Compound & Space group & System & Method & Surface energy γ [J m⁻²] \\
\hline
Cs$_{2}$K$_{2}$CdP$_{2}$ & R$\bar{3}$m & (11$\bar{2}$0)-oriented surface, 5.8 Å slab & SevenNet-0 (machine-learned potential) & 0.14 \\
ordered Mg$_{0.8}$Zn$_{0.2}$O & C2/m & (101)-oriented surface & DFT (r2SCAN) & 1.04 \\